First-principles data

Calculations on YSc2Si2 (space group P42/mnm) with DFT (r2SCAN) yield a density of 3.73 g/cm³, an energy above competing phases of 60 meV/atom, a cohesive energy of 5.08 eV/atom and a states at Fermi level of 0.64 per eV per atom.